According to r²SCAN, Ru5Pt2Si2Ge2 [#156] (P = 10 GPa) has a unit-cell parameter a of 4.034 Å, a lattice constant c of 11.10 Å, a density of 11.64 g cm⁻³, a nearest-neighbor distance averaged over all atoms of 2.451 Å, a shortest Pt–X distance (X in the first shell) of 2.537 Å and a distance from platinum to the furthest atom in its first coordination sphere of 3.082 Å.

At the r²SCAN level, Y5AuTe4 [#87] shows a unit-cell parameter a of 9.719 Å, a lattice constant c of 6.144 Å, a density of 6.591 g cm⁻³, a nearest-neighbor distance averaged over all atoms of 2.959 Å and a min. internuclear distance of 2.833 Å.